Computed values

With r2SCAN+rVV10, we obtain for ZrMo2SnSe8 (zirconium molybdenum tin selenide) (No. 10) (pressurized to 4 GPa) a distance from molybdenum to the furthest atom in its first coordination sphere of 2.575 Å and a volume change of -7.892 %.